Simulation summary

Within r2SCAN, SnNiBa (#14) is found to have an interband ε2 (0.5 eV) of 45, an interband ε2 (0.75 eV) of 35, an interband ε2 (1 eV) of 30, an interband ε2 (1.25 eV) of 23, an interband ε2 (1.5 eV) of 17 and an interband ε2 (2 eV) of 12.
Zn5Au4Hf (#123) was studied in r2SCAN, where its interband ε2 (0.5 eV) equals 92, its interband ε2 (0.75 eV) equals 73, its interband ε2 (1 eV) equals 45, its interband ε2 (1.25 eV) equals 28, its interband ε2 (1.5 eV) equals 17 and its interband ε2 (2 eV) equals 14.
AgSrSb2 (#62) was studied in r2SCAN+rVV10, where its interband ε2 (3 eV) equals 8.1 and its interband ε2 (5 eV) equals 7.9.
Within r2SCAN, AuZn3 (P63/mmc) is found to have an interband ε2 (0.5 eV) of 60, an interband ε2 (0.75 eV) of 30, an interband ε2 (1 eV) of 16, an interband ε2 (1.25 eV) of 11, an interband ε2 (1.5 eV) of 10 and an interband ε2 (2 eV) of 29.
Within r2SCAN, MgCu2-type SrAl2 (Fd-3m) is found to have an interband ε2 (3 eV) of 10 and an interband ε2 (5 eV) of 5.0.
CdLi4 (#12) was studied in r2SCAN, where its interband ε2 (0.5 eV) equals 46, its interband ε2 (0.75 eV) equals 38, its interband ε2 (1 eV) equals 19, its interband ε2 (1.25 eV) equals 8.7, its interband ε2 (1.5 eV) equals 5.1 and its interband ε2 (2 eV) equals 2.2.
SnAg4P10 (#160) was studied in r2SCAN, where its interband ε2 (0.5 eV) equals 0.05, its interband ε2 (0.75 eV) equals 0.07, its interband ε2 (1 eV) equals 0.22, its interband ε2 (1.25 eV) equals 2.4, its interband ε2 (1.5 eV) equals 5.3 and its interband ε2 (2 eV) equals 6.2.
Within r2SCAN, Co2Y5B6 (#166) is found to have an interband ε2 (3 eV) of 19 and an interband ε2 (5 eV) of 5.4.